Computed values

[r²SCAN] S2Sc4Si (Cmcm): density of states at the Fermi energy = 0.66 per eV per atom